## Sc2SeS2 (Immm), Mg substitutional on Sc
r2SCAN with HSE06 band edges results
remark: further charges may be stable
(0/−1) charge transition level above the VBM: 0.19 eV
(0/−1) charge transition level below the CBM: 1.93 eV

## In2O3 (P63/mmc)
r2SCAN meta-GGA results
ab-plane effective electron mass: 0.19 mₑ
electron effective mass m_e* along the c direction: 0.18 mₑ
experiment: In2O3 (Ia-3): electron mass 0.3 m_e (crystalline)